DFT results

When a Va_Cd center in CsCdP₃O₉ (No. 62) is calculated with r2SCAN with HSE06 band edges (remark: further charges may be stable), the unpaired electron number in the q = 0 state is 2, the unpaired electron number in the q = -1 state is 1 and the unpaired electron number in the q = -2 state is 0.00. When a cubic NdZn(100) contact to triclinic Mg₂V₂O₇(001) is calculated with r2SCAN+rVV10 with HSE06 band edges (remark: this method failed a lab check: a barrier's change between two metals on one substrate; 4f levels left out), the barrier height ΦBn is 0.31 eV and the barrier height ΦBp is 3.91 eV.